Computed values

PBEsol run on FeTi2Te4 (C2/m) finished: volume of the unit cell = 294.8 Å³, number of atoms in the cell = 14